Calculated properties

trigonal HgGeS [P3m1], +2.4% biaxial (0001) strain at constant perpendicular cell length by rVV10 → energy difference ΔE with respect to the unstrained lattice 5.885 meV per atom, average in-plane stress (tensile positive) 1.396 GPa